DFT results

SrAg5Sn2 [Immm] was studied in DFT-r2SCAN, where its field gradient Vzz (Sr) equals -2.40 ×10²¹ V/m², its field gradient's asymmetry (Sr) equals 0.38, its quadrupole coupling size (Sr) equals 17.7 MHz, its highest NQR line (Sr) equals 2.91 MHz, its field gradient Vzz (Sn) equals -7.58 ×10²¹ V/m² and its field gradient's asymmetry (Sn) equals 0.42.

Within DFT-r2SCAN, CuAu4Si [P4/mmm] is found to have a field gradient Vzz (Cu) of 0.43 ×10²¹ V/m², a field gradient's asymmetry (Cu) of 0.00, a quadrupole coupling size (Cu) of 2.28 MHz, a highest NQR line (Cu) of 1.14 MHz, a field gradient Vzz (Si) of 0.28 ×10²¹ V/m² and a field gradient's asymmetry (Si) of 0.00.

Within DFT-r2SCAN, TiFeSb [Pnma] is found to have a field gradient Vzz (Sb) of 3.15 ×10²¹ V/m², a field gradient's asymmetry (Sb) of 0.46, a quadrupole coupling size (Sb) of 41.4 MHz and a highest NQR line (Sb) of 12.0 MHz.

CrTi2Se6 [C2/m] was studied in r2SCAN+rVV10, where its field gradient Vzz (Cr) equals -2.71 ×10²¹ V/m², its field gradient's asymmetry (Cr) equals 0.89, its quadrupole coupling size (Cr) equals 9.82 MHz, its highest NQR line (Cr) equals 5.52 MHz, its field gradient Vzz (Ti) equals -2.63 ×10²¹ V/m² and its field gradient's asymmetry (Ti) equals 0.08.

Within r2SCAN+rVV10, SrAgPb2Cl8 [P2/m] is found to have a field gradient Vzz (Pb) of -6.95 ×10²¹ V/m² and a field gradient's asymmetry (Pb) of 0.48.

Ca2Cu3Ge [P63/mmc] was studied in DFT-r2SCAN, where its field gradient Vzz (Ca) equals -0.29 ×10²¹ V/m², its field gradient's asymmetry (Ca) equals 0.00, its quadrupole coupling size (Ca) equals 0.287 MHz, its highest NQR line (Ca) equals 0.062 MHz, its field gradient Vzz (Cu) equals -2.85 ×10²¹ V/m² and its field gradient's asymmetry (Cu) equals 0.67.

Within r2SCAN+rVV10, La2PBr2 [P-3m1] is found to have a field gradient Vzz (Br) of -0.48 ×10²¹ V/m², a field gradient's asymmetry (Br) of 0.00, a quadrupole coupling size (Br) of 3.62 MHz and a highest NQR line (Br) of 1.81 MHz.

Within DFT-r2SCAN, V2FeCo [P4/mmm] is found to have a field gradient Vzz (V) of 0.67 ×10²¹ V/m², a field gradient's asymmetry (V) of 0.21, a quadrupole coupling size (V) of 0.842 MHz, a highest NQR line (V) of 0.180 MHz, a field gradient Vzz (Fe) of -0.06 ×10²¹ V/m² and a field gradient's asymmetry (Fe) of 0.00.

CaAuZnGe2 [I-4m2] was studied in DFT-r2SCAN, where its field gradient Vzz (Ca) equals 0.29 ×10²¹ V/m², its field gradient's asymmetry (Ca) equals 0.00, its quadrupole coupling size (Ca) equals 0.288 MHz, its highest NQR line (Ca) equals 0.062 MHz, its field gradient Vzz (Zn) equals -2.92 ×10²¹ V/m² and its field gradient's asymmetry (Zn) equals 0.00.

Within DFT-r2SCAN, Mg2Au5 [C2/c] is found to have a field gradient Vzz (Mg) of 0.22 ×10²¹ V/m², a field gradient's asymmetry (Mg) of 0.91, a quadrupole coupling size (Mg) of 1.06 MHz and a highest NQR line (Mg) of 0.285 MHz.

Within DFT-r2SCAN, Y8Mg [Fmmm] is found to have a field gradient Vzz (Mg) of -0.08 ×10²¹ V/m², a field gradient's asymmetry (Mg) of 0.51, a quadrupole coupling size (Mg) of 0.395 MHz and a highest NQR line (Mg) of 0.113 MHz.

CsTlNpBr6 [P-31c] was studied in r2SCAN+U, where its field gradient Vzz (Cs) equals 3.33 ×10²¹ V/m², its field gradient's asymmetry (Cs) equals 0.00, its quadrupole coupling size (Cs) equals 0.276 MHz, its highest NQR line (Cs) equals 0.059 MHz, its field gradient Vzz (Tl) equals 7.15 ×10²¹ V/m² and its field gradient's asymmetry (Tl) equals 0.00.